| formula | symmetry | theory | remark | result |
|---|---|---|---|---|
| Sc₄SnBiTe₂ | No. 10 | r²SCAN+rVV10 | - | E_hull 26 meV/atom; energy of cohesion 4.56 eV/atom; total DOS at the Fermi energy 0.30 per eV per atom; unenhanced Sommerfeld coefficient γ 5.76 mJ/(mol K²); density ρ 6.16 g/cm^3; formation energy E_f calculated with spin–orbit coupling (SOC) -1.069 eV/atom |
| W₂Si | No. 70 | DFT (r2SCAN) | - | E_hull 0.0 meV/atom; energy of cohesion 7.03 eV/atom; total DOS at the Fermi energy 0.39 per eV per atom; unenhanced Sommerfeld coefficient γ 2.76 mJ/(mol K²); density ρ 15.21 g/cm^3; formation energy E_f calculated with spin–orbit coupling (SOC) -0.136 eV/atom |
| Nb₆WRh | No. 139 | DFT (r2SCAN) | - | E_hull 45 meV/atom; energy of cohesion 6.63 eV/atom; total DOS at the Fermi energy 0.65 per eV per atom; unenhanced Sommerfeld coefficient γ 12.16 mJ/(mol K²); density ρ 10.21 g/cm^3; formation energy E_f calculated with spin–orbit coupling (SOC) -0.130 eV/atom |
| HfVP | No. 189 | PBEsol+DMFT | - | Sommerfeld coefficient γ 12.864 mJ/(mol K²) |
| amorphous Hf95Al5 oxide | - | r²SCAN+rVV10 | a learned potential made the glass | phonon entropy Sph (T = 300 K) 2.41 k_B per atom; energy of zero-point motion 68.5 meV/atom |
| Mg₅CuAg₂ | No. 55 | DFT (r2SCAN) | - | E_hull 36 meV/atom; energy of cohesion 2.39 eV/atom; total DOS at the Fermi energy 0.30 per eV per atom; unenhanced Sommerfeld coefficient γ 5.60 mJ/(mol K²); density ρ 4.55 g/cm^3 |
| EuNiIn₂ | No. 63 | DFT (r2SCAN) | - | E_hull 30 meV/atom; energy of cohesion 3.36 eV/atom; total DOS at the Fermi energy 0.72 per eV per atom; unenhanced Sommerfeld coefficient γ 6.76 mJ/(mol K²); density ρ 8.26 g/cm^3 |
| CrPd₉Sn₂ | No. 123 | DFT (r2SCAN) | - | E_hull 20 meV/atom; energy of cohesion 4.28 eV/atom; total DOS at the Fermi energy 0.70 per eV per atom; unenhanced Sommerfeld coefficient γ 19.8 mJ/(mol K²); density ρ 11.05 g/cm^3; formation energy E_f calculated with spin–orbit coupling (SOC) -0.363 eV/atom |